First-principles data

Ru$_2$Si$_2$Y (I4/mmm, tetragonal) by PBEsol → unit cell volume (Z = 2) 162.6 Å³
GaLiSTe (Cc, monoclinic) by r2SCAN → cell volume (Z = 4) 394.5 Å³
Al$_2$GaN$_3$ (Cmc2$_1$, orthorhombic) by CHGNet 0.3.0 (machine-learned potential) → unit-cell volume 263.2 Å³, number of atoms in the cell 24
KPaO3 (Pm-3m) by r2SCAN → unit cell volume (5 atoms) 82.70 Å³, volume per atom 16.54 Å³
SbAs (R3m) by HSE06+D3 → conventional cell volume (hexagonal axes) 144.5 Å³, number of formula units Z 3
ZrTiGeSi3 (C2) by PET-OMat-S (machine-learned potential) → conventional cell volume (12 atoms) 192.0 Å³, volume per atom 16.00 Å³
AlH$_6$MnNa$_2$ (Fm-3m, cubic) by r2SCAN → unit cell volume (Z = 4) 400.4 Å³
GaAl2InO6 (Pm) by PBEsol → cell volume V 102.3 Å³, number of formula units Z 1
alpha-cristobalite SiO2 (P41212) by PBEsol → unit-cell volume 179.2 Å³, number of formula units Z 4
As$_2$In$_3$Sb (Cm, monoclinic) by PBEsol → volume of the unit cell 364.2 Å³, number of formula units Z 2, volume per atom 30.35 Å³
VS2H (R3m) by vdW-DF2 → cell volume V (hexagonal axes) 176.1 Å³, number of formula units Z 3, volume per atom 14.68 Å³
AlGaPt$_4$Sc$_6$ (C2/m, monoclinic) by r2SCAN → conventional cell volume 453.0 Å³, number of formula units Z 2